Within r²SCAN, Ag9NTe3 [#221] is found to have a unit-cell volume (Z = 1) of 274.0 Å³.
CaRhAs2 [#63] was studied in r²SCAN, where its unit-cell volume (Z = 4) equals 320.3 Å³ and its volume per atom equals 20.02 Å³.
Within r²SCAN, SmAgAs2 [Pnma] is found to have a unit-cell volume of 341.3 Å³, a number of atoms in the cell of 16 and a volume per atom of 21.33 Å³.
Within PET-OMAD-S (machine-learned potential), Ga3Al2P4Sb [R3m] is found to have a unit-cell volume (hexagonal axes) of 651.5 Å³ and a number of atoms in the cell of 30.